Computed values

| crystal | symmetry | system | observed | theory | remark | result |
|---|---|---|---|---|---|---|
| NaBa4Sb3O | I4/mcm | - | - | r2SCAN+rVV10 | - | energy above hull 0.0 meV/atom; cohesive energy 3.93 eV/atom; density 5.09 g/cm³; formation energy with spin-orbit coupling -1.566 eV/atom |
| tetragonal NaAgO | No. 139 | - | - | r2SCAN + SOC | - | valence spin splitting 0.00 meV; valence spin splitting coefficient α 0.00 eV Å; conduction spin splitting 0.00 meV; conduction spin splitting coefficient α 0.00 eV Å |
| triclinic CaY2VO6 | No. 1 | - | - | r2SCAN+U | - | bulk over shear modulus 2.17; longitudinal sound speed 6.84 km/s; transverse sound speed 3.66 km/s; mean sound speed 4.08 km/s; Debye temperature 517 K; minimum lattice thermal conductivity 1.4 W/(m K) |
| rhombohedral Pb2AcFeO6 | No. 146 | - | - | r2SCAN+U | - | electron mass (in the ab plane) 0.94 m_e; electron mass (along c) 1.1 m_e |
| monoclinic BaLa5Bi6 | No. 12 | - | - | r2SCAN+rVV10 | - | nearest neighbours (La–Bi) 3.25 Å; nearest neighbours (Ba–Bi) 3.45 Å |
| monoclinic SrP2S6 | No. 15 | - | - | r2SCAN+rVV10 | - | nearest neighbours (P–S) 1.95 Å; nearest neighbours (Sr–S) 3.00 Å |
| Ni2H | Pbcn | - | - | r²SCAN | the magnetic order is undecided | largest atomic moment 0.39 μB; magnetisation 0.37 T; size of the spin polarisation at Fermi level 70 %; lead of parallel spins over the best other order 0.0 meV per magnetic atom |
| ScPd | Pnma | - | - | r²SCAN | - | nearest neighbours (Sc–Pd) 2.69 Å |
| triclinic Ti3NbSb | No. 2 | - | - | r²SCAN | - | electrons per atom (filled shells, Ti 3d) 2.9; band centre from the Fermi level (filled shells, Ti 3d) -1.31 eV; electrons per atom (filled shells, Nb 4d) 4.5; band centre from the Fermi level (filled shells, Nb 4d) -1.73 eV; electrons per atom (filled shells, Sb 5s) 1.5; band centre from the Fermi level (filled shells, Sb 5s) -10.58 eV |
| rhombohedral PtNiF2(11-20) surface | No. 166 | 4.2 Å thick | - | r²SCAN | - | work function 4.51 eV |
| chalcopyrite magnesium silicon diphosphide | - | - | band gap 2.03 eV (chalcopyrite, 298 K, pseudodirect, E perpendicular to c, photoconductivity) | MN15 | - | calculated smallest direct gap 3.176 eV |
| cubic SrPdAg4 | No. 216 | - | - | r²SCAN | - | permittivity at 633 nm (ε1) -10; permittivity at 633 nm (ε2) 9.9 |
| monoclinic CsCrP2O7 | No. 14 | at a temperature of 600 K | - | r2SCAN+U | - | lattice thermal conductivity (a) 1.1 W/(m K); lattice thermal conductivity (b) 1.1 W/(m K); lattice thermal conductivity (c) 1.3 W/(m K) |
| rhombohedral Ca3CdBr8 | No. 166 | - | - | r2SCAN+rVV10 shifted to the HSE06 gap | - | refractive index at long wavelengths 1.83; electronic permittivity 3.36; refractive index at 589 nm 1.87; birefringence at long wavelengths 0.035; birefringence at 589 nm 0.038; Abbe number 30 |
| orthorhombic Ba2CaBi2 | No. 36 | Bi interstitial | - | r2SCAN+rVV10 with HSE06 band edges | - | transition level above valence band (+2/+1) 0.07 eV; transition level below conduction band (+2/+1) 1.29 eV; transition level above valence band (+1/0) 0.67 eV; transition level below conduction band (+1/0) 0.70 eV; transition level above valence band (0/-1) 0.67 eV; transition level below conduction band (0/-1) 0.69 eV |
| monoclinic Ca2AgBiSe4 | No. 10 | - | - | r2SCAN+rVV10 | - | bulk modulus 59 GPa |